DFT results

Q: What does r2SCAN+rVV10 give for Cs2HgMnCl6 (Fm-3m)?
A: The net magnetization is 0.00 μ_B/atom.

Task: estimate the hybrid DFT (HSE06) result for cubic LiBC (F4̄3m, cubic).
Answer: net magnetization 0.00 μ_B/atom

Task: estimate the DFT (r2SCAN) result for monoclinic Ca₄CdO₅ (C2/m, monoclinic).
Answer: net magnetization 0.00 μ_B/atom

Task: estimate the r2SCAN+rVV10 result for monoclinic LiCu₂RhCl₆ (C2, monoclinic).
Answer: net magnetization 0.00 μ_B/atom

Q: What does DFT (r2SCAN) give for orthorhombic NaAgTe (Pnma, orthorhombic)?
A: The net magnetization is 0.00 μ_B/atom.

Task: estimate the DFT (r2SCAN) result for LiSr2Mg3 (P63/mmc).
Answer: net magnetization 0.00 μ_B/atom

Q: What does DFT (r2SCAN) give for hexagonal KLuHgF₆ (P6̄, hexagonal)?
A: The net magnetization is 0.00 μ_B/atom.

Task: estimate the r2SCAN+rVV10 result for tetragonal ThRuTe (P4/nmm, tetragonal) (remark: the magnetic order is undecided).
Answer: net magnetization 0.30 μ_B/atom